Calculated properties

Compound & Space group & Method & Result \\
\hline
Ag2SO3 (silver sulphite) & P21/c & DFT-r2SCAN & conventional cell volume (Z = 4) 349.7 Å³ \\
Cd4S3Te & P-4m2 & vdW-DF2 & conventional cell volume (8 atoms) 244.8 Å³; volume per atom 30.59 Å³ \\
BaLa2Fe & R3m & BEEF-vdW & conventional cell volume (hexagonal axes, 12 atoms) 438.6 Å³ \\
NiSm2RbO5 & Pnma & r2SCAN+U & conventional cell volume (Z = 4) 514.4 Å³ \\
SnP2S6 & C2 & r2SCAN+rVV10 & conventional cell volume (144 atoms) 3303 Å³ \\
CoV3TiZr & R3m & DFT-HSE06 & conventional cell volume (hexagonal axes) 265.1 Å³; number of atoms in the cell 18 \\
BiSbSe3 & Pnma & MACE-MPA-0 (machine-learned potential) & conventional cell volume (Z = 4) 603.5 Å³ \\
Mg2Zn2S3Te & R3m & PBEsol+D3(BJ) & conventional cell volume (hexagonal axes) 535.8 Å³; number of formula units Z 3; volume per atom 22.32 Å³ \\